With r2SCAN, we obtain for Ba₂Mg₃GaSn₄ in P4̄m2 an energy above the convex hull of 41 meV/atom, a cohesive energy per atom of 3.02 eV atom⁻¹, a density of states at the Fermi level of 0.25 per eV per atom, a Sommerfeld parameter γ from the bare DOS at E_F of 5.8 mJ/(mol K²), a volumetric mass density of 5.14 g/cc and a ΔE_f with SOC of -0.511 eV atom⁻¹.
Calculations on UAl in Pmma with r2SCAN yield an energy above the convex hull of 7 meV/atom, a cohesive energy per atom of 4.73 eV atom⁻¹, a density of states at the Fermi level of 1.14 per eV per atom, a Sommerfeld parameter γ from the bare DOS at E_F of 5.38 mJ/(mol K²), a volumetric mass density of 11.94 g/cc and a ΔE_f with SOC of -0.195 eV atom⁻¹.